Computed values

compound, space group, expt., method, remark, result
Rb₆Br₅F, C2/m, -, r²SCAN+rVV10, -, energy above the convex hull 43 meV atom⁻¹; cohesive energy 3.20 eV per atom; crystal density 3.52 g/cm3
Ga4Sb3As, P-43m, -, r²SCAN+rVV10, -, energy above the convex hull 24 meV atom⁻¹; cohesive energy 3.19 eV per atom; crystal density 5.55 g/cm3; formation energy with SOC -0.241 eV per atom
Mn₃(PO₄)₂, P2₁/c, Mn3(PO4)2 (phase not stated): density = 3.798 g/cm³ (X-ray cell), r²SCAN+U, -, energy above the convex hull 0.0 meV atom⁻¹; crystal density 3.67 g/cm3
Na₃AsSe₃, P2₁3, -, r²SCAN+rVV10, -, energy above the convex hull 0.0 meV atom⁻¹; cohesive energy 3.03 eV per atom; crystal density 3.69 g/cm3
Ca₂PbSnTe₄, I4/mmm, -, r²SCAN+rVV10, -, energy above the convex hull 11 meV atom⁻¹; cohesive energy 3.77 eV per atom; crystal density 5.83 g/cm3; formation energy with SOC -1.115 eV per atom
K3NaNp2Se6, C2/m, -, r²SCAN+rVV10, -, energy above the convex hull 0.0 meV atom⁻¹; cohesive energy 4.12 eV per atom; crystal density 5.14 g/cm3; formation energy with SOC -1.622 eV per atom
Y₂Hf₂O₇ pyrochlore, -, -, DFT (r2SCAN), -, energy above the convex hull 34 meV atom⁻¹; cohesive energy 7.55 eV per atom; crystal density 7.51 g/cm3; formation energy with SOC -3.833 eV per atom
K₂CN₂, C2/m, -, DFT (r2SCAN), -, energy above the convex hull 0.0 meV atom⁻¹; cohesive energy 4.38 eV per atom; crystal density 2.19 g/cm3
EuP5O14, P21/c, -, DFT (r2SCAN), -, energy above the convex hull 0.0 meV atom⁻¹; cohesive energy 5.39 eV per atom; crystal density 3.46 g/cm3
SrUS3, Pnma, -, DFT (r2SCAN), -, energy above the convex hull 23 meV atom⁻¹; cohesive energy 5.31 eV per atom; crystal density 5.72 g/cm3; formation energy with SOC -2.096 eV per atom
KLi₂ScI₆, R3, -, r²SCAN+rVV10, -, energy above the convex hull 42 meV atom⁻¹; cohesive energy 3.13 eV per atom; crystal density 4.05 g/cm3; formation energy with SOC -1.402 eV per atom
Rb₂BaPuO₅, Immm, -, r²SCAN+U, -, energy above the convex hull 20 meV atom⁻¹; crystal density 6.06 g/cm3
CaTi₄(AsO₄)₆, R-3, -, DFT (r2SCAN), -, energy above the convex hull 0.0 meV atom⁻¹; cohesive energy 5.19 eV per atom; crystal density 3.64 g/cm3
Na₃PS₃, P2₁3, -, DFT (r2SCAN), -, energy above the convex hull 26 meV atom⁻¹; cohesive energy 3.25 eV per atom; crystal density 2.14 g/cm3
(NH₄)₂VO(P₂O₇), P4bm, -, r²SCAN+U+rVV10, -, energy above the convex hull 14 meV atom⁻¹; crystal density 2.37 g/cm3
Sr₂CaTeO₆, Fm-3m, -, DFT (r2SCAN), -, energy above the convex hull 45 meV atom⁻¹; cohesive energy 5.07 eV per atom; crystal density 5.19 g/cm3; formation energy with SOC -2.565 eV per atom
C₁₃H₄F₅N, P-1, -, r²SCAN+rVV10, -, energy above the convex hull 323 meV atom⁻¹; cohesive energy 5.55 eV per atom; crystal density 1.87 g/cm3
C₁₆H₁₈ClN₃O, P-1, -, r²SCAN+rVV10, -, energy above the convex hull 198 meV atom⁻¹; cohesive energy 4.84 eV per atom; crystal density 1.43 g/cm3
BaReO4F, C2/m, -, DFT (r2SCAN), -, energy above the convex hull 80 meV atom⁻¹; cohesive energy 5.67 eV per atom; crystal density 4.69 g/cm3; formation energy with SOC -2.539 eV per atom
PtRhSbO₆, P-31c, -, DFT (r2SCAN), -, energy above the convex hull 89 meV atom⁻¹; cohesive energy 4.40 eV per atom; crystal density 8.71 g/cm3; formation energy with SOC -0.996 eV per atom
Cs₃UI₂Cl₆, C2/m, -, r²SCAN+U, -, energy above the convex hull 98 meV atom⁻¹; crystal density 3.47 g/cm3
Mg₂Fe₇O₁₂, C2/c, -, r²SCAN+U, -, energy above the convex hull 0.0 meV atom⁻¹; crystal density 4.72 g/cm3
CsCaPdF₆, Imma, -, DFT (r2SCAN), -, energy above the convex hull 53 meV atom⁻¹; cohesive energy 4.13 eV per atom; crystal density 4.21 g/cm3
BaPd4O8, R-3m, -, DFT (r2SCAN), -, energy above the convex hull 83 meV atom⁻¹; cohesive energy 4.04 eV per atom; crystal density 5.41 g/cm3
Tl4PuS4, C2/m, -, r²SCAN+rVV10, -, energy above the convex hull 0.0 meV atom⁻¹; cohesive energy 3.76 eV per atom; crystal density 7.97 g/cm3; formation energy with SOC -0.887 eV per atom
Na₂NiZr(P₂O₇)₂, P1, -, r²SCAN+U, -, energy above the convex hull 23 meV atom⁻¹; crystal density 3.42 g/cm3
CaHClF₂, P2₁/m, -, DFT (r2SCAN), -, energy above the convex hull 27 meV atom⁻¹; cohesive energy 4.26 eV per atom; crystal density 2.90 g/cm3
Cd2GeP4, Pnma, -, DFT (r2SCAN), -, energy above the convex hull 31 meV atom⁻¹; cohesive energy 2.95 eV per atom; crystal density 4.56 g/cm3
Tl6MoBr12, P-1, -, r²SCAN+rVV10, -, energy above the convex hull 81 meV atom⁻¹; cohesive energy 2.75 eV per atom; crystal density 6.23 g/cm3; formation energy with SOC -0.704 eV per atom
CaErAgTe3, P21/m, -, r²SCAN+rVV10, 4f levels left out, energy above the convex hull 5 meV atom⁻¹; crystal density 6.61 g/cm3; formation energy with SOC -1.332 eV per atom
Cd₂ZnSe₂S, Cmc2₁, -, r²SCAN+rVV10, -, energy above the convex hull 22 meV atom⁻¹; cohesive energy 2.92 eV per atom; crystal density 5.31 g/cm3
Ga₂TiO₅, Cmcm, -, DFT (r2SCAN), -, energy above the convex hull 43 meV atom⁻¹; cohesive energy 5.58 eV per atom; crystal density 5.00 g/cm3